Computed values

HSE06 hybrid DFT gives Sc$_2$TiGeN [P4/mmm, No. 123] (remark: doubtful: a missing or small moment may come from starting with too little spin, or none) an average DOS within approximately ±0.2 eV of the Fermi level of 0.705 states/eV per atom.
DFT (PBEsol) gives the (110) surface plane of LaPt$_2$SnP [P4/nmm, No. 129] (d$_{slab}$ = 4.5 Å) (remark: doubtful) an average DOS within approximately ±0.2 eV of the Fermi level of 0.679 states/eV per atom.
DFT (PBEsol) gives Cu$_3$Pd$_3$In$_2$SnSb [Pm, No. 6] an average DOS within approximately ±0.2 eV of the Fermi level of 0.287 states/eV per atom.
r²SCAN+SOC predicts that Nb$_2$TiSiC$_4$ [P3m1, No. 156] (+1.6% [11-20] uniaxial strain) has an average DOS within approximately ±0.2 eV of the Fermi level of 0.404 states/eV per atom, an energy relative to the unstrained structure of 1.764 meV per atom and a uniaxial stress (tension positive) of 2.468 GPa.
HSE06 hybrid DFT predicts that CuZn8 [I4/mmm] has an average DOS within approximately ±0.2 eV of the Fermi level of 0.274 states/eV per atom.
r2SCAN meta-GGA gives YTiAu2Ge2 [P3m1] (on the lattice of YScAu2Ge2) an average DOS within approximately ±0.2 eV of the Fermi level of 0.366 states/eV per atom, a spin polarization near the Fermi level of 75.67 % and a largest local spin magnetic moment μ$_{spin}$ of 1.051 Bohr magnetons.
DFT (PBEsol) gives MgSc$_2$Fe [P4/mmm, No. 123] ((001)-plane biaxial strain: +2%, cell clamped out of plane) an average DOS within approximately ±0.2 eV of the Fermi level of 0.486 states/eV per atom, an energy relative to the unstrained structure of 9.024 meV per atom and a mean in-plane stress σ$_∥$ (positive = tensile) of 3.668 GPa.
DFT (PBEsol) gives a (001) film of MgZr (about 10 Å thick ({100} on the underlying cubic axes), with Zn for the outermost Mg) an average DOS within approximately ±0.2 eV of the Fermi level of 1.194 states/eV per atom.